Simulation summary

Compound; Symmetry; System; Functional; Remark; Result
trigonal Bi2 In4 S9; P-3c1; H interstitial; HSE06 hybrid DFT; -; "transition level above valence band (+1/-1) 1.63 eV; transition level below conduction band (+1/-1) 0.32 eV"
monoclinic HfO2; P21/c; Mg on Hf's site next to interstitial H; r2SCAN meta-GGA; the host may rearrange around Mg_Hf–H_i(+1); transition level above valence band (+1/-1) 0.18 eV
orthorhombic Cu2 Mg1 Se4 Si1; Pmn21; Cr replacing Mg; DD-RSH-CAM; -; "transition level above valence band (0/-1) 2.20 eV; transition level below conduction band (0/-1) 0.71 eV"
ZnSiSb2; I-42d; interstitial Si; r²SCAN+rVV10 with HSE06 band edges; -; "transition level above valence band (+2/+1) 0.40 eV; transition level below conduction band (+2/+1) 0.77 eV; transition level above valence band (+1/0) 0.42 eV; transition level below conduction band (+1/0) 0.75 eV; transition level above valence band (0/-1) 0.74 eV; transition level below conduction band (0/-1) 0.43 eV"
orthorhombic potassium calcium fluoride; Pnma; F self-interstitial; DD-RSH-CAM; -; "transition level above valence band (+1/0) 2.64 eV; transition level below conduction band (+1/0) 10.68 eV; transition level above valence band (0/-1) 5.44 eV; transition level below conduction band (0/-1) 7.88 eV"
PbAs2O6; P-31m; As vacancy; HSE06 hybrid DFT; further charges may be stable; "transition level above valence band (0/-1) 0.81 eV; transition level below conduction band (0/-1) 3.05 eV; transition level above valence band (-1/-3) 1.55 eV; transition level below conduction band (-1/-3) 2.31 eV; transition level above valence band (-3/-5) 1.77 eV; transition level below conduction band (-3/-5) 2.09 eV"
Mg2TeSe; I-42d; Mg vacancy; r²SCAN+rVV10 with HSE06 band edges; -; "transition level above valence band (+2/0) 0.72 eV; transition level below conduction band (+2/0) 2.54 eV; transition level above valence band (-1/-2) 1.94 eV; transition level below conduction band (-1/-2) 1.33 eV"
AlN (aluminum nitride); -; missing N atom neighboring a missing Al atom; HSE06 hybrid DFT; -; "transition level above valence band (0/-1) 2.39 eV; transition level below conduction band (0/-1) 3.21 eV; transition level above valence band (-1/-2) 2.54 eV; transition level below conduction band (-1/-2) 3.06 eV"